Simulation summary

At the HSE06 level, Ba2EuMoO6 [Fm-3m] shows a calculated E_g of 0.46 eV.
According to r2SCAN, Ca2MnPt3Ge4 [P-4m2] has a magnetic moment of 0.34 Bohr magnetons per atom.
According to N12, TaNbSb2O10 [Amm2] has an orientationally averaged electronic relative permittivity ε_r,∞ of 3.613 and a zero-frequency electronic refractive index (directional average) of 1.901.
According to r2SCAN+U, CoVAsO6 [P-31c] has a density of states effective mass for electrons of 1.8 m₀, an effective density of states at the conduction band edge at 300 K of 6.2e+19 per cm³, a gap to the next-higher conduction band in the same spin channel of 0.04 eV, an effective mass (holes) of 5.2 m₀, a m_h* (DOS) of 9.5 m₀ and a 300 K effective density of valence-band states N_V of 7.4e+20 per cm³.
At the r2SCAN level, Sr2SnGe2 [P4/mbm] shows a Sn 5s orbital occupancy per atom of 1.7, a Sn 5s-band center vs. E_F (occupied states) of -6.75 eV, a Sn 5p orbital occupancy per atom of 2.9, a Sn 5p-band center vs. E_F (occupied states) of -2.09 eV, a Ge 4s orbital occupancy per atom of 1.6 and a Ge 4s-band center vs. E_F (occupied states) of -8.02 eV.
According to r2SCAN+U+rVV10, FeH10C8O12 [P-1] has an onset of opposite-spin states below the top of the valence band of 0.78 eV and a spin splitting between the conduction band edges of 0.01 eV.
At the HSE06 with spin–orbit coupling level, holes in Sr6YRh(BO3)6 [R-3] (remark: The holes are so heavy that they may hop rather than move in bands, which the calculation assumes) shows a Seebeck coefficient (1e+18 cm⁻³ doping, 600 K) of 759 μV K⁻¹, a Seebeck coefficient (1e+19 cm⁻³ doping, 600 K) of 560 μV K⁻¹, a Seebeck coefficient (1e+20 cm⁻³ doping, 600 K) of 361 μV K⁻¹ and a Seebeck coefficient (1e+21 cm⁻³ doping, 600 K) of 154 μV K⁻¹.
At the r2SCAN level, CaMgAg [C2/m] shows an Im ε_inter at ħω = 3 eV of 2.8 and an Im ε_inter at ħω = 5 eV of 2.7.
According to r2SCAN with spin–orbit coupling, CuBeGaSe3 [Cm] (remark: The undoped crystal's own electrons and holes change the coefficient by 10 μV/K or more up to 10¹⁸ per cm³ at 900 K, and the second set's often at heavier doping and lower temperature too. Those values hang on the gap, and on giving electrons and holes the same relaxation time. r2SCAN usually makes a gap too narrow. HSE06 gives these bands a gap of 1.78 eV) has a σ/τ in the direction of maximum conductivity at zero doping and T = 600 K of 0.00049 ×10¹⁸ per Ω m s, a σ/τ in the direction of maximum conductivity at zero doping and T = 900 K of 0.027 ×10¹⁸ per Ω m s, a second-largest principal value of intrinsic σ/τ at 600 K of 0.00027 ×10¹⁸ per Ω m s, a second-largest principal value of intrinsic σ/τ at 900 K of 0.013 ×10¹⁸ per Ω m s, an undoped electrical conductivity normalised by relaxation time τ (third principal axis, 600 K) of 0.00017 ×10¹⁸ per Ω m s and an undoped electrical conductivity normalised by relaxation time τ (third principal axis, 900 K) of 0.0075 ×10¹⁸ per Ω m s.
According to r2SCAN, MgYCu2Ga2 [P-3m1] has a density of electronic states g(E) within roughly 0.2 eV on either side of the Fermi level of 0.450 states/eV per atom, a ħω_p (directional average) of 5.649 eV, an in-plane Drude plasma frequency of 6.102 eV, a bare c-axis plasma frequency ω_p,c of 4.611 eV, a directionally averaged resistivity–mean free path product of 11.11 10⁻¹⁶ Ω m² and a ρλ figure of merit for basal-plane transport of 9.770 10⁻¹⁶ Ω m².
According to r2SCAN, LaPtGa2Al4 [P4/mmm] has a bare conduction-electron plasma energy E_p of 4.19 eV, a minimum principal-axis bare plasma energy ħω_p,min of 3.65 eV, a position of the lowest plasmon resonance of 14.83 eV, an α_s (opaque sample) of 43 %, a visible light transmittance of a 10 nm film of 23 % and a width of the hyperbolic region of 0.00 eV.
According to r2SCAN with HSE06 band edges, S on Cl's site in Na6CdCl8 [Fm-3m] (site 24e at 0.24 0 0, in the growth that favours it most) has a formation energy for E_F in the middle of the band gap of 1.72 eV.
According to r2SCAN, HfTi3C2Se2 [P3m1] (remark: metallic, and in good metals electrons carry most of the heat) has a K/μ of 1.34, a longitudinal sound velocity of 6.72 km s⁻¹, a transverse sound velocity of 4.11 km s⁻¹, a v_m of 4.53 km s⁻¹, a Debye temperature θ_D of 559 K and a minimum lattice contribution to the thermal conductivity of 1.4 W/mK.
At the r2SCAN level, Ru2ZrAl [P4/mmm] shows an average net Bader charge per Ru atom of -1.66 e, an average net Bader charge per Zr atom of 1.56 e and an average net Bader charge per Al atom of 1.76 e.
According to r2SCAN, NbIr6Zn5 [Cmmm] has a N_4d(E_F) of Nb in states/(eV·Nb atom) of 0.35, a N_5d(E_F) of Ir in states/(eV·Ir atom) of 0.40 and a N_3d(E_F) of Zn in states/(eV·Zn atom) of 0.022.
According to r2SCAN with spin–orbit coupling, Cs2KReO4 [I-4] has a SOC-induced valence-band spin splitting of 9 meV, a conduction-band spin splitting Δ_c of 12 meV and a CB spin-splitting coefficient α of 0.21 eV Å.
According to r2SCAN, Ti4AgSi4 [C2/m] has an incompressibility of 147 GPa.
At the SevenNet-0 (machine-learned potential) level, V_Se (q = 0) (site 2 of 5) in Zr4SnSe5Te5 [P3m1] (45-atom cell, from the pure elements) (remark: doubtful: it includes the strain energy of another functional's geometry) shows a formation enthalpy of 2.26 eV.
According to Meep, on r2SCAN, BaMo3S3 [P6_3/m] has a polarization extinction ratio (PER) of the wire grid at 193 nm of 21.7 dB and a 193 nm transmittance as a wire-grid polarizer of 31 %.
At the r2SCAN level, Ba3Cu2 [P-3m1] shows a wavelength of the reflectance dip of 530 nm and a R at the reflectance dip of 21 %.
At the r2SCAN+U level, a random alloy of V0.5Rh0.5O2 [Pmma] shows a mixing energy of 11.0 meV/atom, an interaction parameter of mixing Ω_mix of 0.132 eV per shared site, a net spin magnetic moment per atom of 0.23 Bohr magnetons per atom, a ρ_calc of 5.95 g/cm3 and a (V − V_Vegard)/V_Vegard of 0.1 %.
According to r2SCAN, NiSbSe [Pmn21] has a net μ_spin (SOC) of 0.05 μB per formula unit.
At the r2SCAN+rVV10 shifted to the HSE06 gap level, HgGa2Se3S [P1] shows a calculated offset of the absorption onset above the band gap of 0.06 eV, a direct absorption onset at α = 10 μm⁻¹ of 3.07 eV, an α_direct at λ = 589 nm of 0.94 per μm and an ideal solar cell efficiency η (thickness L = 0.5 μm, direct absorption) of 19.6 %.
At the r2SCAN level, La_Zr–La_Zr in baddeleyite (zirconia) (remark: the host may rearrange around La_Zr–La_Zr(0)) shows a (2-/0) defect level above the top of the valence band of 0.47 eV.
According to r2SCAN, CaNi2Zn9 [P6/mmm] has a nearest-neighbour Ni–Zn distance of 2.39 Å and a first-neighbor distance r(Ca–Ca) of 3.04 Å.
According to HSE06, Cs3K2AuAs2 [R-3m] has a mean atomic volume of 37.1 Å³ per atom.
According to r2SCAN+rVV10, the (0001) surface of RbK2Ag3As2 [R-3m] has a surface ionization potential (IP) of 2.48 eV.
At the r2SCAN level, Ni4GaB [Immm] shows an average net Bader charge per Ni atom of -0.06 e, an average net Bader charge per Ga atom of 0.38 e and an average net Bader charge per B atom of -0.15 e.
At the r2SCAN level, Sc3CoAu2 [P4/mmm] (on the lattice of Sc3CoPd2) (remark: without LO-TO splitting) shows an ω_max(Γ) of 290 cm-1.
At the r2SCAN level, BaRhGa6 [P4/mmm] shows a N_5d(E_F) of Ba in states/(eV·Ba atom) of 0.43, a N_4d(E_F) of Rh in states/(eV·Rh atom) of 0.41, a N_4s(E_F) of Ga in states/(eV·Ga atom) of 0.030 and a N_4p(E_F) of Ga in states/(eV·Ga atom) of 0.31.
According to r2SCAN with HSE06 band edges, Mg_Ca in orthorhombic dicalcium germanide (site 4c at 0.15 0.25 0.58, in the growth that favours it most) has a formation energy for E_F in the middle of the band gap of 0.19 eV.
According to r2SCAN, VMo2Ir3 [Pmmm] has a stiffness coefficient c11 of 635 GPa, a stiffness coefficient c12 of 223 GPa, a stiffness coefficient c13 of 98.1 GPa, a stiffness coefficient c22 of 533 GPa, a stiffness coefficient c23 of 228 GPa and a stiffness coefficient c33 of 624 GPa.